{"formula": "trigonal Cd1 Pb2 Se3", "sg": "P-3m1, no. 164", "xc": "PET-OMAD-S (machine-learned potential)", "cell volume V [Å³]": 157.4, "number of formula units Z": 1}